* rhombohedral IrAl₃ (space group R-3m, no. 166): r²SCAN cell volume (hexagonal axes) 180.7 Å³, number of formula units Z 3